Simulation summary

r2SCAN0 gives cuprite Cu2O a unit-cell volume of 76.78 Å³ and a number of atoms in the cell of 6. r2SCAN meta-GGA gives Zr2Rh2Ag in #127 a volume of the unit cell of 181.5 Å³ and a number of atoms in the cell of 10. r2SCAN meta-GGA predicts that Ba2SrTa2O5N2 in #139 has a cell volume of 362.9 Å³ and a number of atoms in the cell of 24. r2SCAN+U+rVV10 gives CsYCrCl6 in #5 a cell volume (Z = 2) of 594.2 Å³ and a volume per atom of 33.01 Å³. r2SCAN meta-GGA gives La2W2C3 in #12 a unit-cell volume of 245.1 Å³ and a number of formula units Z of 2. r2SCAN+rVV10 predicts that Ag2ZnIn in #63 has a conventional cell volume of 279.2 Å³ and a number of formula units Z of 4. r2SCAN meta-GGA gives Cs3B6H12Se4Br in #186 a unit cell volume of 884.5 Å³ and a number of formula units Z of 2. r2SCAN meta-GGA predicts that YLuNb2O8 in #82 has a cell volume V (24 atoms) of 291.5 Å³. GFN1-xTB (tight binding) gives BAl3As4 in #215 a conventional cell volume (8 atoms) of 154.7 Å³. HSE06 hybrid DFT gives BaCuZn2 in #166 a volume of the unit cell (hexagonal axes) of 294.6 Å³ and a number of atoms in the cell of 12. r2SCAN meta-GGA gives UTaN2 in #187 a cell volume V of 50.16 Å³, a number of atoms in the cell of 4 and a volume per atom of 12.54 Å³. DFT (PBEsol) predicts that Al5N2P2Sb in #160 has a unit cell volume (hexagonal axes, 30 atoms) of 513.4 Å³.